Calculated properties

Ir3Se2Te4 (C2/m) was studied in r²SCAN, where its E above hull equals 69 meV/atom, its atomization energy per atom equals 4.25 eV atom⁻¹, its density of states at the Fermi energy equals 0.39 per eV per atom, its unenhanced Sommerfeld coefficient γ equals 8.19 mJ/(mol K²), its density ρ equals 10.1 g/cc and its spin-orbit-corrected formation energy per atom equals -0.290 eV atom⁻¹.